[MS1] BaPtSO6 (space group P312, #149): volume of the unit cell = 122.5 Å³, number of formula units Z = 1
[PET-MAD-S 1.6 (machine-learned potential)] potassium zinc hydride (K3ZnH5) (space group I4/mcm, #140): volume of the unit cell (Z = 4) = 616.0 Å³
[PET-OMat-S+D3(BJ) (machine-learned potential)] copper cobalt tin sulfide (Cu2CoSnS4) (space group Fmm2, #42): volume of the unit cell (Z = 4) = 608.4 Å³
[r²SCAN] antifluorite Li2Te (space group Fm-3m, #225): volume of the unit cell (12 atoms) = 278.7 Å³, volume per atom = 23.23 Å³
[GGA-PBEsol] Sn2Si4CGe5 (space group P3m1, #156): volume of the unit cell = 258.6 Å³, number of atoms in the cell = 12
[HSEsol] K2EuGeSe5 (space group P21/c, #14): volume of the unit cell (36 atoms) = 1024 Å³
[GGA-PBE] ordered In0.25Al0.75Sb (space group Pm, #6): volume of the unit cell = 253.2 Å³, number of atoms in the cell = 8, volume per atom = 31.65 Å³
[MACE-MPA-0 (machine-learned potential)] Ta6V6PdPt3 (space group R3): volume of the unit cell (hexagonal axes) = 758.6 Å³, number of formula units Z = 3, volume per atom = 15.80 Å³
[r²SCAN] Ca3Ga2Al4 intermetallic (space group C2/m, #12): volume of the unit cell = 407.9 Å³, number of formula units Z = 2
[Stillinger-Weber (force field)] CdZn4SeTe4 (space group R3m, #160): volume of the unit cell (hexagonal axes) = 845.5 Å³, number of formula units Z = 3, volume per atom = 28.18 Å³
[SevenNet-0 (machine-learned potential)] yttrium silver selenide (YAgSe2) (space group P-421m, #113): volume of the unit cell = 201.9 Å³, number of formula units Z = 2
[r²SCAN] BaTc(PO4)2 (space group C2/m, #12): volume of the unit cell = 334.6 Å³, number of formula units Z = 2